Simulation summary

Fe2ScSnO6 (P1) / HSE / calculated min. direct gap: 2.98 eV / calculated SOC-corrected band gap: 1.73 eV
SmBr2F (R3m) / HSE (remark: 4f levels left out) / calculated min. direct gap: 4.97 eV